{"formula": "C₈H₇NO₃S", "sg": "#11", "xc": "r2SCAN+rVV10", "B0 [GPa]": 11}
{"formula": "CuAuGaBO4", "sg": "I-4", "xc": "r2SCAN+D4", "average DOS within approximately ±0.2 eV of the Fermi level [states/eV per atom]": 0.599}
{"formula": "RbCsI₂Se₆", "sg": "#6", "xc": "LAK", "remark": "doubtful: it includes the strain energy of another functional's geometry", "enthalpy of formation [eV/atom]": -0.53}
{"formula": "Y₂PdCu₃Ge₄", "sg": "#115", "xc": "r²SCAN", "shear modulus of elasticity [GPa]": 35.6, "tensile modulus [GPa]": 96.5, "Poisson's coefficient ν": 0.36, "density [g/cm^3]": 7.41, "B [GPa]": 112, "universal anisotropy": 0.13}